DFT results

Calculations on Ta2AgAl5 [P4/mmm] with PBEsol yield a D(E) averaged from about 0.2 eV below to about 0.2 eV above E_F of 0.576 states/eV per atom, a shear modulus (VRH average) of 74.78 GPa, a Hill-averaged Young's modulus of 189.8 GPa, an elastic stiffness constant C11 of 202.2 GPa, an elastic stiffness constant C12 of 131.6 GPa and an elastic stiffness constant C13 of 86.18 GPa.
Calculations on LaInGeSe4 [P21] with r²SCAN+rVV10 yield a 46 component of the elastic stiffness tensor in Voigt notation of 0.2 GPa.